DFT results

PET-OMAD, anharmonic (SCPH), on a structure that the potential relaxed and DFT didn't gives RbCdScTe3 [Cmcm] (temperature: 300) a MLIP-based SCPH lowest static phonon frequency of the superlattice at 300 K of 14 cm^-1, a static-limit frequency of the lowest-lying mode that doubles the unit cell, from SCPH at 300 K with a machine-learned force field of 14 cm^-1, a static-limit frequency of the softest q = 0 optical phonon (if polar) at 300 K from SCPH with a machine-learned force field of 34 cm^-1, an anharmonicity measure σ including zero-point motion at 300 K from SCPH with a machine-learned potential of 0.29, a vibrational free energy F_vib at T = 300 K (SCPH, ML potential) of -67.8 meV/atom and an onset temperature of phonon stability (SCPH, ML potential) of 0.0 K.

PET-OMAD, anharmonic (SCPH) (on a structure that the potential relaxed and DFT didn't) predicts that Na3As [Fm-3m] (temperature: 300) has a MLIP-based SCPH lowest static phonon frequency of the superlattice at 300 K of 24 cm^-1, a static-limit frequency of the lowest-lying mode that doubles the unit cell, from SCPH at 300 K with a machine-learned force field of 24 cm^-1, a static-limit frequency of the softest q = 0 optical phonon (if polar) at 300 K from SCPH with a machine-learned force field of 90 cm^-1, an anharmonicity measure σ^A at 300 K (SCPH, MLIP) of 0.38, a vibrational free energy F_vib at T = 300 K (SCPH, ML potential) of -46.1 meV/atom and an onset temperature of phonon stability (SCPH, ML potential) of 60 K.

PET-OMAD, anharmonic (SCPH), on a structure that the potential relaxed and DFT didn't predicts that CsSnVO₄ [P3m1, #156] (temperature: 300) has a MLIP-based SCPH lowest static phonon frequency of the superlattice at 300 K of -6 cm^-1, a static-limit frequency of the lowest-lying mode that doubles the unit cell, from SCPH at 300 K with a machine-learned force field of -6 cm^-1, a static-limit frequency of the softest q = 0 optical phonon (if polar) at 300 K from SCPH with a machine-learned force field of 41 cm^-1, an anharmonicity measure σ including zero-point motion at 300 K from SCPH with a machine-learned potential of 0.69, a vibrational free energy F_vib at T = 300 K (SCPH, ML potential) of -0.1 meV/atom and an anharmonicity measure σ^A at 300 K without zero-point motion (SCPH, machine-learned potential) of 0.84.